First-principles data

According to r²SCAN, the cerium palladium antimonide CePdSb (space group P6₃/mmc, #194) has a maximum sphere-projected spin moment of 1.05 μB and an energy of the lowest competing magnetic order relative to the lowest altermagnetic order of -2.6 meV per magnetic atom. Experimentally, CePdSb (phase not stated) has an ordered moment of 0.9 μB (for Ce, low temperature).